Computed values

At the SevenNet-l3i5 (machine-learned potential) level, LaCoC2 (Amm2) shows an E_form of -0.35 eV/atom.